TaPtAl (Imma, orthorhombic) by r2SCAN => unit cell volume (12 atoms) 186.2 Å³
Rb$_2$Na$_2$HgAs$_2$ (R$\bar{3}$m, rhombohedral) by LAK => unit cell volume (hexagonal axes) 763.4 Å³, number of atoms in the cell 21
RbB$_2$F$_7$ (C2, monoclinic) by r2SCAN => unit cell volume (Z = 2) 287.4 Å³
VMo$_2$N$_2$ (I4/mmm, tetragonal) by PBE => unit cell volume (10 atoms) 107.4 Å³, volume per atom 10.74 Å³
Ca$_3$Al (Fm$\bar{3}$m, cubic) by PBE => unit cell volume (16 atoms) 499.2 Å³
GaBP$_2$ (P$\bar{4}$m2, tetragonal) by AM05 => unit cell volume 62.82 Å³, number of atoms in the cell 4
rutile GeO2 (P42/mnm) by HSE12s => unit cell volume 54.49 Å³, number of formula units Z 2, volume per atom 9.081 Å³
cobalt phosphosulphide (P2$_1$3, cubic) by PET-OMat-S+D3(BJ) (machine-learned potential) => unit cell volume (Z = 4) 152.7 Å³
La$_3$Y$_2$Sn$_3$ (P6$_3$/mcm, hexagonal) by r2SCAN => unit cell volume 514.9 Å³, number of formula units Z 2
MgAg4Zn3 (P4/mmm) by r2SCAN => unit cell volume (8 atoms) 128.2 Å³
TmCuAl (P$\bar{6}$2m, hexagonal) by r2SCAN => unit cell volume (Z = 3) 163.7 Å³
PdTe$_5$ (P$\bar{1}$, triclinic) by r2SCAN => unit cell volume 175.9 Å³, number of atoms in the cell 6, volume per atom 29.31 Å³